We ran r²SCAN+U+rVV10 on Mn2SnSiO6 (space group Cmmm) and found that its crystallographic density Dx is 5.25 g/cm^3 and its E_compound − E_competing phases is 329 meV/atom. When tetragonal AlGa4AgTe8 (space group P-42m) is calculated with DFT-HSE06, the V/N is 32 A^3/atom. When Ruddlesden-Popper SnBa2O4 is calculated with r²SCAN with spin–orbit coupling, the SOC-induced valence-band spin splitting is 0.00 meV, the spin-splitting parameter α of the valence band is 0.00 eV Å, the spin-splitting energy ΔE (CB) is 0.00 meV and the spin-splitting coefficient α for conduction electrons is 0.00 eV Å. When C10H9ClN2O (space group P-1) is calculated with CAM-B3LYP, the computed direct band gap is 6.995 eV.